Simulation summary

At the DFT-r2SCAN level, the barium silver manganese sulfide BaAg₂MnS₄ (I222) shows a vibrational entropy (50 K) of 56.8 J/(mol K), a vibrational entropy (100 K) of 132.0 J/(mol K), a vibrational entropy (200 K) of 240.8 J/(mol K), a vibrational entropy (298 K) of 313.6 J/(mol K), a vibrational entropy (600 K) of 448.8 J/(mol K) and a vibrational entropy (1000 K) of 549.6 J/(mol K).
According to DFT-r2SCAN, the dysprosium hafnium sulfide Dy₂HfS₅ (Pnma) has a vibrational entropy (50 K) of 24.0 J/(mol K), a vibrational entropy (100 K) of 76.8 J/(mol K), a vibrational entropy (200 K) of 173.6 J/(mol K), a vibrational entropy (298 K) of 243.2 J/(mol K), a vibrational entropy (600 K) of 376.0 J/(mol K) and a vibrational entropy (1000 K) of 476.0 J/(mol K).
According to r²SCAN+rVV10, the sodium calcium bromide Na₂Ca₃Br₈ (C2/m) has a vibrational entropy (50 K) of 108 J/(mol K), a vibrational entropy (100 K) of 248 J/(mol K), a vibrational entropy (200 K) of 442 J/(mol K), a vibrational entropy (298 K) of 564 J/(mol K), a vibrational entropy (600 K) of 786 J/(mol K) and a vibrational entropy (1000 K) of 952 J/(mol K).
According to DFT-r2SCAN, the titanium indium nitride Ti₂In₂N (R-3m) has a vibrational entropy (50 K) of 14.0 J/(mol K), a vibrational entropy (100 K) of 45.5 J/(mol K), a vibrational entropy (200 K) of 100.5 J/(mol K), a vibrational entropy (298 K) of 141.5 J/(mol K), a vibrational entropy (600 K) of 222.0 J/(mol K) and a vibrational entropy (1000 K) of 284.0 J/(mol K).
According to DFT-r2SCAN, NiAs-type CrSb has a vibrational entropy (50 K) of 6.6 J/(mol K), a vibrational entropy (100 K) of 22.6 J/(mol K), a vibrational entropy (200 K) of 49.6 J/(mol K), a vibrational entropy (298 K) of 67.8 J/(mol K), a vibrational entropy (600 K) of 101.6 J/(mol K) and a vibrational entropy (1000 K) of 127.0 J/(mol K).
According to r²SCAN+rVV10, the zinc tin selenide Zn₂SnSe₄ (I-42m) has a vibrational entropy (50 K) of 38.5 J/(mol K), a vibrational entropy (100 K) of 101.5 J/(mol K), a vibrational entropy (200 K) of 198.8 J/(mol K), a vibrational entropy (298 K) of 263.9 J/(mol K), a vibrational entropy (600 K) of 382.2 J/(mol K) and a vibrational entropy (1000 K) of 471.1 J/(mol K).
According to r²SCAN+U, MgNiO₈P₂Sr (P-1) has a vibrational entropy (50 K) of 13 J/(mol K), a vibrational entropy (100 K) of 52 J/(mol K), a vibrational entropy (200 K) of 142 J/(mol K), a vibrational entropy (298 K) of 218 J/(mol K), a vibrational entropy (600 K) of 396 J/(mol K) and a vibrational entropy (1000 K) of 549 J/(mol K).
At the DFT-r2SCAN level, τ4-Al₃FeSi₂ (Pbcn) shows a vibrational entropy (50 K) of 4.2 J/(mol K), a vibrational entropy (100 K) of 25.2 J/(mol K), a vibrational entropy (200 K) of 82.2 J/(mol K), a vibrational entropy (298 K) of 129.6 J/(mol K), a vibrational entropy (600 K) of 226.2 J/(mol K) and a vibrational entropy (1000 K) of 300.6 J/(mol K).
At the DFT-r2SCAN level, witherite (BaCO₃) (Pnma) shows a vibrational entropy (50 K) of 11.5 J/(mol K), a vibrational entropy (100 K) of 37.0 J/(mol K), a vibrational entropy (200 K) of 80.0 J/(mol K), a vibrational entropy (298 K) of 110.5 J/(mol K), a vibrational entropy (600 K) of 176.0 J/(mol K) and a vibrational entropy (1000 K) of 232.5 J/(mol K). Measurements on it find a standard entropy of 112.1 J/(mol K) (298 K).
According to DFT-r2SCAN, the lithium niobium oxide Li₇NbO₆ (R3) has a vibrational entropy (50 K) of 6 J/(mol K), a vibrational entropy (100 K) of 29 J/(mol K), a vibrational entropy (200 K) of 113 J/(mol K), a vibrational entropy (298 K) of 199 J/(mol K), a vibrational entropy (600 K) of 402 J/(mol K) and a vibrational entropy (1000 K) of 570 J/(mol K).
According to r²SCAN+U, the calcium manganese indium oxide Ca₂MnInO₅ (P2₁) has a vibrational entropy (50 K) of 11.7 J/(mol K), a vibrational entropy (100 K) of 45.0 J/(mol K), a vibrational entropy (200 K) of 122.4 J/(mol K), a vibrational entropy (298 K) of 189.0 J/(mol K), a vibrational entropy (600 K) of 328.5 J/(mol K) and a vibrational entropy (1000 K) of 439.2 J/(mol K).
At the DFT-r2SCAN level, the calcium magnesium boride CaMgB₁₄ (Imma) shows a vibrational entropy (50 K) of 2 J/(mol K), a vibrational entropy (100 K) of 13 J/(mol K), a vibrational entropy (200 K) of 58 J/(mol K), a vibrational entropy (298 K) of 120 J/(mol K), a vibrational entropy (600 K) of 306 J/(mol K) and a vibrational entropy (1000 K) of 485 J/(mol K).